Calculated properties

| formula | space group | functional | result |
|---|---|---|---|
| B2 FeRh | Pm-3m | DFT (PBEsol) | current-weighted carrier mean free path ℓ (300 K) 67 nm; transport spin polarization P (majority minus minority) 93 % |
| Ag2EuSi2 | I4/mmm | DFT (PBEsol) | current-weighted carrier mean free path ℓ (300 K) 16 nm; unsigned degree of spin polarization of the electric current 0.0 % |